- CdCo3N (Pm-3m, #221): PET-OMat-S (machine-learned potential) lowest optical phonon at the zone centre (negative if imaginary) 147.8 cm⁻¹